DFT results

Compound; Space group; Method; Result
In4PAsSb2; No. 115; DFT-LDA; unit cell volume (8 atoms) 239.1 Å³
Ca2IrRhN2; No. 47; HSE; volume of the unit cell (Z = 1) 98.89 Å³
CsGeF3; R3c; r2SCAN+SOC; unit cell volume (hexagonal axes, Z = 6) 657.4 Å³
AlPSiSe; No. 156; PBEsol+D3(BJ); "volume of the unit cell (4 atoms) 84.48 Å³; volume per atom 21.12 Å³"
MgZn2O3; P3m1; rigid-ion Morse (force field); "unit-cell volume 70.82 Å³; number of atoms in the cell 6"
V2AuGe; No. 123; r²SCAN; "conventional cell volume (Z = 1) 60.72 Å³; volume per atom 15.18 Å³"
ScPt5In2; I4/mmm; PET-OMAD-S (machine-learned potential); conventional cell volume (Z = 2) 261.9 Å³
RbScSbH; No. 156; r²SCAN; "unit-cell volume 125.5 Å³; number of atoms in the cell 4; volume per atom 31.38 Å³"
ullmannite-type NiSbSe; -; r²SCAN; "unit cell volume (12 atoms) 227.2 Å³; volume per atom 18.93 Å³"
LiAu3; I4/mmm; SevenNet-l3i5 (machine-learned potential); "unit cell volume 136.2 Å³; number of atoms in the cell 8"
MgInGaSiO6; No. 146; r²SCAN; "volume of the unit cell (hexagonal axes, Z = 3) 296.3 Å³; volume per atom 9.876 Å³"
Na5SiP3; No. 12; r²SCAN; "volume of the unit cell 751.7 Å³; number of formula units Z 4"